Calculated properties

| formula | symmetry | theory | remark | result |
|---|---|---|---|---|
| Al2ZnBa | R-3m, No. 166 | r2SCAN | - | C11 94.4 GPa; C12 23.6 GPa; C13 19.7 GPa; C33 69.7 GPa; C44 27.9 GPa; C14 13.6 GPa |
| C14H28N2O12Zn | P-1, No. 2 | r²SCAN+rVV10 | - | C44 26.9 GPa; C55 8.3 GPa; C66 5.5 GPa; C14 -5.2 GPa; C15 2.0 GPa; C16 1.7 GPa |
| C7H10B2O5 | P-1, No. 2 | r²SCAN+rVV10 | - | C44 11.2 GPa; C55 12.8 GPa; C66 8.4 GPa; C14 3.5 GPa; C15 12.5 GPa; C16 4.0 GPa |
| Zn2Rh2Mo | Cmmm, No. 65 | r2SCAN | elastically unstable | C44 -62.7 GPa; C55 73.3 GPa; C66 97.8 GPa |
| Cr4W | I4/m, No. 87 | r2SCAN | - | C11 324 GPa; C12 73.5 GPa; C13 33.9 GPa; C33 338 GPa; C44 104 GPa; C66 137 GPa |
| La4P3S | Cmmm | r²SCAN+rVV10 | - | C44 34.8 GPa; C55 78.7 GPa; C66 34.3 GPa |
| Au3PdBa4 | Pmm2, No. 25 | r2SCAN | - | C11 52.6 GPa; C12 29.0 GPa; C13 21.4 GPa; C22 48.8 GPa; C23 26.4 GPa; C33 46.7 GPa |
| FeLiSe4O10 | Pnc2, No. 30 | r²SCAN+U and HSE06 | - | C44 35.3 GPa; C55 30.1 GPa; C66 48.4 GPa |
| Ru2CrV5 | I4/mmm, No. 139 | r2SCAN | - | C11 348 GPa; C12 171 GPa; C13 114 GPa; C33 422 GPa; C44 84.5 GPa; C66 149 GPa |
| Pd3NiZr2HfAs4 | Pm, No. 6 | r2SCAN | - | C44 59.4 GPa; C55 51.3 GPa; C66 75.5 GPa; C15 -0.2 GPa; C25 -1.8 GPa; C35 -7.4 GPa |
| BaMo2O16P4 | P21/c, No. 14 | r²SCAN+U | - | C11 126 GPa; C12 67.2 GPa; C13 45.0 GPa; C22 138 GPa; C23 50.7 GPa; C33 109 GPa |
| RuNiSi2 | P21, No. 4 | r2SCAN | - | C11 367 GPa; C12 174 GPa; C13 157 GPa; C22 350 GPa; C23 173 GPa; C33 351 GPa |
| ZnAuMg2 | P21/m, No. 11 | r2SCAN | - | C11 131 GPa; C12 53.7 GPa; C13 43.2 GPa; C22 143 GPa; C23 43.2 GPa; C33 75.9 GPa |
| PtTeBr2 | P-1, No. 2 | r²SCAN+rVV10 | - | C11 44.2 GPa; C12 24.2 GPa; C13 14.3 GPa; C22 91.2 GPa; C23 18.1 GPa; C33 33.3 GPa |
| Co2Fe3Sb(PO4)6 | P1 | r²SCAN+U | - | C45 -2.3 GPa; C46 0.5 GPa; C56 5.7 GPa |
| Ga2Sr2SiO7 | P21, No. 4 | r2SCAN | - | C11 150 GPa; C12 59.3 GPa; C13 58.8 GPa; C22 179 GPa; C23 78.0 GPa; C33 176 GPa |